Q: What does r²SCAN + SOC give for electrons in Ba2Sr(AsO4)2 in R-3m?
A: The (S²σ/τ)_max at T = 300 K is 2.7 ×10¹⁰ W/(m K² s), the (S²σ/τ)_max at T = 600 K is 7.4 ×10¹⁰ W/(m K² s) and the (S²σ/τ)_max at T = 900 K is 13 ×10¹⁰ W/(m K² s).

Task: estimate the HSE06 + SOC result for n-type conduction in KNaS2O7 in P-1.
Answer: (S²σ/τ)_max at T = 300 K 3.1 ×10¹⁰ W/(m K² s), (S²σ/τ)_max at T = 600 K 8.7 ×10¹⁰ W/(m K² s) and (S²σ/τ)_max at T = 900 K 16 ×10¹⁰ W/(m K² s)

Task: estimate the HSE06 + SOC result for n-type conduction in LiAuF6 in R-3 (remark: The electrons are so heavy that they may hop rather than move in bands, which the calculation assumes).
Answer: (S²σ/τ)_max at T = 300 K 20 ×10¹⁰ W/(m K² s), (S²σ/τ)_max at T = 600 K 17 ×10¹⁰ W/(m K² s) and (S²σ/τ)_max at T = 900 K 14 ×10¹⁰ W/(m K² s)

Task: estimate the r²SCAN + SOC result for n-type conduction in Ag2CdSnS4 in Pm (remark: The undoped crystal's own electrons and holes change the coefficient by 10 μV/K or more up to 10¹⁹ per cm³ at 300 K, up to 10¹⁹ at 600 K and up to 10²⁰ at 900 K, and the second set's often at heavier doping and lower temperature too. Those values hang on the gap, and on giving electrons and holes the same relaxation time. r2SCAN can close a real gap. HSE06 gives these bands a gap of 0.41 eV).
Answer: peak relaxation-time-normalized power factor at 900 K with S at least 100 μV K⁻¹ in absolute value 13 ×10¹⁰ W/(m K² s)